We ran r2SCAN on Ag₂Al (C2/c) and found that its smallest interatomic separation is 2.792 Å.
We ran r2SCAN on AsSc₄Te₄ (C2/m) and found that its smallest interatomic separation is 2.752 Å.